[r2SCAN+rVV10] tetragonal Ta₅Si₃(101)/hexagonal K₃P(101̄0) interface: shortest interatomic distance across the interface = 2.37 Å, interfacial dipole = 2.69 eV
[r2SCAN+rVV10] tetragonal TaO₂(100)/scheelite CaWO₄(101) interface: shortest interatomic distance across the interface = 2.13 Å, interfacial dipole = 2.27 eV